DFT results

Crystal & Symmetry & Functional & Result \\
\hline
film of TaN (101̄0) [P6̄m2] on ZnSe (110) & - & r²SCAN+rVV10 & minimum interfacial distance 2.15 Å; interface dipole -0.252 eV \\
CsNaP₂Pd & Cmcm & r²SCAN+rVV10 & modulus of rigidity (G) 19 GPa; elastic modulus 48 GPa \\